formula  symmetry  method  remark  maximum zone-center phonon frequency (no LO-TO splitting) [cm^-1]
MgNb2Rh3  P4/mmm  PET-OMat-S (machine-learned potential)  without LO-TO splitting  291
Lu2S2Te  P-3m1, No. 164  r²SCAN  without LO-TO splitting  292